DFT results

[PBEsol] tetragonal Hf2TaTc2Ir (P4/mmm): net spin moment = 0.00 μ_B/atom
[r2SCAN] cubic LiMnH3 (Pm-3m): net spin moment = 0.71 μ_B/atom
[r2SCAN] cubic LuAl2 (Fd-3m), on the lattice of YAl2: electron-phonon resistivity at 300 K = 22.9 uOhm cm
[LDA] rhombohedral silver tantalate(11-20) surface (R-3c), 8.2 Å film: conduction band minimum below the vacuum level = 4.53 eV
[PBEsol] rhombohedral TiTaGe2 (R-3m): frequency of the lowest Γ-point optical mode (negative values denote imaginary frequencies) = 141.7 1/cm, ab-plane electron-phonon resistivity at 300 K = 47.81 uOhm cm, phonon-limited resistivity along the c axis at 300 K = 56.05 uOhm cm, electron-phonon interaction constant lambda = 0.723, conduction-electron mean free path at 300 K = 2.691 nm
[PBEsol] tetragonal cadmium diarsenide (I4_122): mean atomic volume = 24.7 Å³/atom
[r2SCAN] ZrV2O7 (P21/c): heat of formation = -2.89 eV/atom
[PBEsol] Al3Ag (P4/mmm) (remark: without LO-TO splitting): highest phonon wavenumber at q = 0 (without LO–TO splitting) = 292 1/cm